DFT results

monoclinic Ag2O7Ru2 (C2/c, No. 15)
functional: r²SCAN
mass density: 6.97 g/cm^3
cohesive energy E_c: 4.22 eV/atom
D(E_F): 0.39 per eV per atom